DFT results

DFT-PBEsol predicts that tetragonal InRu3Nb2(110) surface in P4/mmm (film thickness 6.7 Å) has a DOS near E_F (about ±0.2 eV) of 0.675 states/eV per atom.

DFT (LDA) gives rhombohedral InNi3Ag2 in R-3m (in the unit cell of Mg2Ni3In) a DOS near E_F (about ±0.2 eV) of 0.740 states/eV per atom.